{"compound": "Ti₄CaO₆", "space_group": "Cmcm", "method": "r²SCAN", "unit cell volume [Å³]": 450.6, "number of atoms in the cell": 44, "volume per atom [Å³]": 10.24}
{"compound": "La2AgSi", "space_group": "Fm-3m", "method": "r²SCAN", "unit cell volume (16 atoms) [Å³]": 425.8}
{"compound": "LaReO₇C", "space_group": "P2₁", "method": "r2SCAN+rVV10", "unit cell volume (Z = 2) [Å³]": 296.2}
{"compound": "InAl₃P₂AsSb", "space_group": "Pmm2", "method": "GGA-PBEsol", "unit cell volume [Å³]": 193.8, "number of formula units Z": 1}
{"compound": "Zr2PtGe", "space_group": "P21/m", "method": "MACE-MPA-0 (machine-learned potential)", "unit cell volume (8 atoms) [Å³]": 157.5}
{"compound": "CaSr₃S₄", "space_group": "Pm3̄m", "method": "r²SCAN", "unit cell volume [Å³]": 212.4, "number of atoms in the cell": 8}
{"compound": "antifluorite K₂Se", "method": "r2SCAN+D4", "unit cell volume [Å³]": 449.4, "number of formula units Z": 4, "volume per atom [Å³]": 37.45}
{"compound": "RbNiSe₂H", "space_group": "Cmce", "method": "r2SCAN+rVV10", "unit cell volume (Z = 8) [Å³]": 873.2, "volume per atom [Å³]": 21.83}
{"compound": "SnGe", "space_group": "R3m", "method": "GFN1-xTB (tight binding)", "unit cell volume (hexagonal axes) [Å³]": 861.9, "number of atoms in the cell": 30, "volume per atom [Å³]": 28.73}
{"compound": "K2Cd3GeP4", "space_group": "Cm", "method": "r2SCAN+rVV10", "unit cell volume [Å³]": 493.0, "number of formula units Z": 2, "volume per atom [Å³]": 24.65}
{"compound": "CsCl-type RhMn", "method": "r2SCAN+rVV10", "unit cell volume (2 atoms) [Å³]": 27.38}
{"compound": "AlCdNaCl₆", "space_group": "P312", "method": "r2SCAN+rVV10", "unit cell volume (Z = 1) [Å³]": 210.7}
{"compound": "ScSbTe₃", "space_group": "P3m1", "method": "HSE06+D3", "unit cell volume (Z = 1) [Å³]": 147.1}
{"compound": "Bi₃AuCu₂Ca₆", "space_group": "Immm", "method": "vdW-DF3-opt2", "unit cell volume (Z = 2) [Å³]": 626.2}
{"compound": "C₁₆H₁₃Cl₂P", "space_group": "P1̄", "method": "r2SCAN+rVV10", "unit cell volume [Å³]": 703.4, "number of atoms in the cell": 64, "volume per atom [Å³]": 10.99}
{"compound": "PNS₂Cl₆", "space_group": "Immm", "method": "r2SCAN+D3(BJ)", "unit cell volume (20 atoms) [Å³]": 463.1}
{"compound": "V₂NbTaO₁₀", "space_group": "Pm", "method": "GGA-PBEsol", "remark": "doubtful: it relaxed to a cell whose proportions differ from the given one's by over 8%", "unit cell volume [Å³]": 218.3, "number of formula units Z": 1}
{"compound": "Zn₃Ta₃C", "space_group": "Fd3̄m", "method": "r²SCAN", "unit cell volume (112 atoms) [Å³]": 1586}
{"compound": "Ti2RuAl3", "space_group": "P63/mmc", "method": "r²SCAN", "unit cell volume [Å³]": 185.0, "number of formula units Z": 2}
{"compound": "SnMg₄SiO₈", "space_group": "F4̄3m", "method": "GGA-PBE", "unit cell volume [Å³]": 611.4, "number of formula units Z": 4}
{"compound": "CdTm₂Ge₂", "space_group": "P4/mbm", "method": "r²SCAN", "unit cell volume [Å³]": 213.4, "number of atoms in the cell": 10}
{"compound": "Cu₂O", "space_group": "P4₃2₁2", "method": "r²SCAN", "unit cell volume [Å³]": 153.4, "number of formula units Z": 4}
{"compound": "Hf3PbB5", "space_group": "R-3m", "method": "r²SCAN", "unit cell volume (hexagonal axes) [Å³]": 689.6, "number of formula units Z": 6, "volume per atom [Å³]": 12.77}
{"compound": "Cu₂BaAsP", "space_group": "I4mm", "method": "GGA-PBEsol", "unit cell volume (10 atoms) [Å³]": 190.8}